formula, symmetry, system, method, result
MgCd3Se4, No. 215, -, Boltzmann equation in r2SCAN+rVV10, "share of the lattice thermal conductivity that is tunnelling between modes at 300 K by the Boltzmann equation in r2SCAN 3.39 %; ratio of the best direction's lattice thermal conductivity to the worst's at 300 K by the Boltzmann equation in r2SCAN 1.00; lattice thermal conductivity in its worst direction at 300 K by the Boltzmann equation in r2SCAN 4.73 W/(m K); mean width of the phonons, as a share of their frequency, at 300 K by the Boltzmann equation in r2SCAN 1.88 %; mean lattice thermal conductivity at 300 K by the Boltzmann equation in r2SCAN 4.73 W/(m K)"
GeS2, No. 122, uniaxially strained by +2.4% along [110], PBEsol on HSE06 bands + SOC, "electron mobility at 300 K (mean over directions) 14.22 cm²/(V s); electron mobility at 300 K (along the stress) 11.75 cm²/(V s); electron mobility at 300 K (across the stress, on average) 15.45 cm²/(V s); hole mobility at 300 K (mean over directions) 34.99 cm²/(V s); hole mobility at 300 K (along the stress) 30.18 cm²/(V s); hole mobility at 300 K (across the stress, on average) 37.40 cm²/(V s)"
Mo2Ge, No. 162, -, r2SCAN meta-GGA, volume 18.6 Å³/atom
Li2TeO3, No. 15, -, r2SCAN+rVV10, hole density of states mass 5.8 m_e; effective density of valence states at 300 K 3.5e+20 per cm³; distance to the next valence band 0.00 eV
UGaGe2, No. 123, -, r2SCAN meta-GGA, bulk modulus 87 GPa
TlSr2Nb3O10, No. 123, -, HSE06 hybrid DFT, calculated least direct gap 3.29 eV; calculated band gap with spin-orbit coupling 2.78 eV; calculated least direct gap with spin-orbit coupling 3.28 eV
ScYInGa, No. 99, -, rSCAN, formation energy -0.60 eV/atom
La2Ag3Sn2, C2/m, 119Sn Mössbauer spectrum, r2SCAN meta-GGA, isomer shift against CaSnO3 or SnO2 (Sn) 1.94 mm/s; quadrupole splitting (Sn) 1.44 mm/s; field gradient Vzz (Sn) -16.0 ×10²¹ V/m²; field gradient's asymmetry (Sn) 0.72
fluorite-type PrH2(110) on tetragonal SnO(001), -, -, r2SCAN+rVV10, shortest distance across 3.30 Å; interface dipole -1.90 eV
BaCl2·2H2O, No. 14, -, r2SCAN meta-GGA, rms displacement along one axis at 298 K (Ba) 0.129 Å; rms displacement along one axis at 298 K (O) 0.147 Å; rms displacement along one axis at 298 K (H) 0.207 Å; rms displacement along one axis at 298 K (Cl) 0.144 Å
Co3Sn4, No. 12, -, r2SCAN meta-GGA, resistivity times mean free path along worst axis 49.5 ×10⁻¹⁶ Ω m²
Cs5SbS4F2, No. 38, -, r2SCAN+rVV10, electron mass (along a) 0.68 m_e; electron mass (along c) 1.2 m_e; electron mass (along b) 1.7 m_e